Computed values

Compound	System	Functional	Quadrupolar splitting for Au [mm/s]
cubic perovskite CsAuCl₃	Au-197 Mossbauer data	r2SCAN+rVV10	0.00